First-principles data

## alpha-ThSi2-type LaGe2 [I41/amd]
r2SCAN meta-GGA results
total magnetic moment per formula unit: 0.00 μB